Simulation summary

1. Cs5AgPoO2 (P4/mmm): HSE06 calculated Eg 2.11 eV
2. Pd8SbTe2 (C2/m): r2SCAN density of states at the Fermi level with spin-orbit coupling 0.42 per eV per atom
3. RbAgFeCl5 (C2/c): r²SCAN+U+rVV10 n-type DOS effective mass 16 m₀, conduction-band effective DOS at room temperature 1.6e+21 cm⁻³, energy separation to the next conduction band of the same spin 0.00 eV, hole effective mass 3.1 m₀, hole DOS effective mass 5.5 m₀, effective valence band density of states (300 K) 3.2e+20 cm⁻³
4. MgRh2Si (Fm-3m): r2SCAN mean atomic volume 13.2 Å^3/atom